Computed values

Ca8PN4 in F-43m, no. 216; DFT (r2SCAN); hydrostatic pressure coefficient of the energy gap: 20.5 meV/GPa; theoretical band gap volume deformation potential: -1.08 eV; theoretical change in the smallest direct energy gap per unit volumetric strain: -1.00 eV; volume scaling exponent of the magnetic moment: 0.06; bulk modulus: 52.4 GPa
SnNi9Hf2 in P4/mmm, no. 123; DFT (r2SCAN); worst-axis resistivity scaling figure of merit ρ_0 × λ: 165 ×10⁻¹⁶ Ω m²
Ag2La2O5 in C2/m, no. 12, biaxially strained by -1.5% in the (100) plane; SevenNet-l3i5 (machine-learned potential); ΔE vs. the undeformed cell: 3.839 meV/atom; mean in-plane stress σ_∥ (positive = tensile): -2.664 GPa
Bi2AlRh3 (0001) surface in P-62m, no. 189; DFT (r2SCAN); work function Φ: 4.2 eV
SnCaSr in Pnma, no. 62; r2SCAN+rVV10; modulus of rigidity: 22 GPa; modulus of elasticity in tension: 54 GPa
AlRu4Ta2Ti (110) surface in P4/mmm, no. 123, 4.4 Å slab; r2SCAN+SOC; N(E) within ~0.2 eV of E_F: 0.673 states/eV per atom
Th3SmN4 in Pm-3m, no. 221; DFT (r2SCAN); heat of formation: -1.7 eV per atom
GaCu2Ca2, (100) thin film, t ≈ 8 Å, outermost Ca atoms replaced with Mg; GAM; N(E) within ~0.2 eV of E_F: 0.540 states/eV per atom
Hf (0001) [P63/mmc]/Bi12SiO20 (110) [I23] stack; r2SCAN+rVV10 (remark: this method failed a lab check: work of separation); interface separation energy: 4.29 J/m^2
NiPd2Pt2 in I4/mmm, neutral Ni vacancy, Ni-rich; DFT (r2SCAN); defect formation enthalpy ΔH_f: 1.4 eV
VPb2Cl6 in R-3, no. 148; r2SCAN+U+rVV10; electric field gradient V_zz at Cl: -3.92 ×10²¹ V/m²; EFG asymmetry (Cl): 0.36; absolute value of the nuclear quadrupole coupling constant of chlorine: 7.75 MHz; highest-frequency Cl NQR line: 3.96 MHz
BaAs2O6 in P63/mcm, at 300 K; DFT (r2SCAN); cubic anharmonic force as a percentage of the harmonic force at classical thermal displacements: 11; % of heat-carrying phonon scattering from 4ph processes: 3; wave-like tunneling share of κ_L in percent: 2
BeCdBr4 in P-42c, no. 112; r2SCAN+rVV10 shifted to the HSE06 gap; n_o(589 nm): 1.90; RI at 589 nm (along c): 1.89
SnMnMgLaO6 in Pc, no. 7; r2SCAN+U; valence-band separation E_v1 − E_v2 within the VBM spin channel: 0.79 eV
C11H9AuCl3N in P-1, no. 2; r2SCAN+rVV10; C 2p electron count per atom (filled states): 2.8; centre of gravity of the occupied C 2p states with respect to the top of the valence band: -4.43 eV; Cl 3p electron count per atom (filled states): 5.4; centre of gravity of the occupied Cl 3p states with respect to the top of the valence band: -1.83 eV
TlK4I5 in I4/m, no. 87; r2SCAN+rVV10; E_hull: 4 meV/atom; cohesive energy: 2.83 eV per atom; calculated density: 3.86 g/cm3; formation enthalpy with spin-orbit coupling: -1.466 eV per atom